Simulation summary

Al15 As1 Cu16 S16 Se16 (#5) by r2SCANh => theoretical energy band gap 2.00 eV
Cu2ZnSnS4 (I-4) by HSE06 => theoretical energy band gap 1.31 eV
AgAuSn2Te4 (P2/m) by HSE06 => theoretical energy band gap 0.00 eV
In16 La4 Ni3 (#123) by r²SCAN => theoretical energy band gap 0.00 eV
Fe2 Pd1 Ti3, (110) surface slab, thickness t ≈ 8 Å (ordered-cell indices), Co substitution at the outermost Fe sites by HSE06 => theoretical energy band gap 0.00 eV
YAg2IO6 (R-3) by HSE06 => theoretical energy band gap 2.95 eV
Ag5 Ti1 (#123) by rev-vdW-DF2 => theoretical energy band gap 0.00 eV
reedmergnerite (NaSi3BO8) by PBE0 => theoretical energy band gap 7.84 eV
Cs3 I2 N6 Rb1 (#75) by HSE06 => theoretical energy band gap 5.27 eV
Mg2 Pt3 Sc2 (#166) by r²SCAN => theoretical energy band gap 0.00 eV
Hf1 O4 V1 (#12) by HSE06 => theoretical energy band gap 3.04 eV
Rb2HgSe (Fm-3m) by HSE06 => theoretical energy band gap 2.66 eV
SrLaCu2AmO6 (I4mm) by HSE06 => theoretical energy band gap 2.28 eV
Al1 Ga1 In2 Zr4 (#65) by r²SCAN => theoretical energy band gap 0.00 eV
Na2SiO2(OH)2·5H2O (#4) by HSE06 => theoretical energy band gap 6.64 eV
Cd2 Pb3 S2 Te3 (#8) by HSE06 => theoretical energy band gap 0.74 eV
As2 Ba1 Hf1 (#166) by HISS+SOC => theoretical energy band gap 0.00 eV
Sn3 Y4 (#220) by HSE06 => theoretical energy band gap 0.00 eV
H2 Se1 Th1 (#59) by HSE06 => theoretical energy band gap 2.06 eV
Al1 Cu2 Ga1 S1 Se3 (#1) by GW (G0W0@r2SCAN) => theoretical energy band gap 1.59 eV
Ba2 C6 Mg1 N6 O6 (#148) by HSE06 => theoretical energy band gap 5.70 eV
F4 Pb1 (#43), with the lattice vectors of ZrF4 by AM05 => theoretical energy band gap 1.64 eV
Br6 Ca1 U1 (#15) by HSE06 => theoretical energy band gap 3.04 eV
Au1 Li3 (#221) by HISS => theoretical energy band gap 0.00 eV